[optB88-vdW] TiAl3-type VPt3 (remark: other calculations of this phase find no net moment): net magnetic moment = 0.58 μB/formula unit
[r2SCAN+rVV10] CaCdSb2 in Imm2: net magnetic moment = 0.00 μB/formula unit
[HSE06+D3] NdTiTe3 in No. 62 (remark: 4f moments left out; the magnetic order is undecided): net magnetic moment = 1.06 μB/formula unit
[r2SCAN+rVV10] BaAc2Pd2Pt in No. 63: net magnetic moment = 0.00 μB/formula unit